| Compound | Symmetry | System | Functional | Remark | Static dielectric constant | expt. |
|---|---|---|---|---|---|---|
| barium calcium cobalt nitride (BaCaCoN₂) | No. 12 | - | r²SCAN and HSE06 | - | 19.3 | - |
| sodium lithium silver carbide (Na₂LiAg₃C₆) | No. 155 | - | r²SCAN | - | 5.0 | - |
| delafossite silver chromium dioxide | - | - | r²SCAN+U and HSE06 | - | 9.3 | - |
| rhombohedral neodymium oxide fluoride | - | - | r²SCAN | - | 12.4 | - |
| lutetium zirconium oxide (Lu₂ZrO₅) | No. 63 | - | r²SCAN | - | 11.8 | - |
| CaBaOTe | No. 186 | - | PBEsol | - | 11.9 | - |
| magnesium tin germanide (Mg₆Sn₂Ge) | No. 164 | - | r²SCAN | - | 21.9 | - |
| CdBaOPo | No. 186 | (101̄0) plane strained biaxially by +0.75% | r²SCAN | doubtful | 13.2 | - |
| gallium orthovanadate (GaVO₄) | No. 2 | - | r²SCAN | - | 26.0 | - |
| strontium diazide (Sr(N₃)₂) | No. 70 | - | r²SCANh | - | 6.1 | static permittivity 8.3 |
| spinel magnesium chromite | - | - | PBEsol+U | - | 9.3 | static permittivity 10 (spinel) |
| barium zirconium borate (BaZr(BO₃)₂) | No. 167 | - | r²SCAN | - | 12.5 | BaZr(BO3)2 (phase not stated): static permittivity 7 (ceramic, commercial LTCC product) |
| CdLi₂GeBr₆ | No. 146 | - | PBEsol | - | 17.6 | - |
| Pt₂Br₅ClI₂ | No. 8 | - | r²SCAN+D3(BJ) | doubtful | 13.1 | - |
| Ag6SeSF2 | P1 | - | r²SCAN | - | 14.3 | - |
| mercury phosphide (HgP₂) | No. 164 | - | r²SCAN and r²SCAN+rVV10 | - | 19.1 | - |
| Rb2PdAs2 | Cmcm | - | r²SCAN+rVV10 | - | 10.8 | - |
| BiGaO2S | P4mm | - | r²SCAN+D3(BJ) | - | 27.6 | - |
| LiAlTe2 | I-42d | - | PBEsol | - | 8.4 | - |
| copper tin tungsten selenide (Cu₆SnWSe₈) | No. 216 | - | r²SCAN | - | 10.6 | - |
| magnesium zinc oxide (MgZn₇O₈) | No. 156 | - | PBEsol | doubtful | 9.5 | - |
| CsVS₂O₈ | No. 147 | - | r²SCAN+U and HSE06 | - | 6.4 | - |
| Ga₂Na₂OSe₃ | No. 5 | - | PBEsol | - | 11.0 | - |
| NdSc(BO3)2 | R-3 | - | r²SCAN | - | 16.4 | - |
| Ag2ZnGeSe4 | I-4 | - | r²SCAN | - | 11.2 | - |
| rubidium holmium sulfide (RbHoS₂) | No. 166 | - | r²SCAN and r²SCAN+rVV10 | - | 10.9 | - |
| Al2Te5 | C2/m | - | r²SCAN and r²SCAN+rVV10 | - | 24.1 | - |
| CaBi2SnO6 | R3 | - | r²SCAN | - | 34.5 | - |
| scandium aluminum nitride (ScAl₂N₃) | No. 44 | - | PBEsol | - | 10.5 | - |
| rubidium cesium phosphide (RbCs₂P) | No. 225 | - | PBEsol | doubtful | 26.9 | - |
| manganese vanadium selenide (MnV₂Se₄) | No. 12 | - | r²SCAN and PBEsol+U | - | 23.9 | - |
| Ta₂LaSrO₃N₃ | No. 1 | - | r²SCAN | - | 103.0 | - |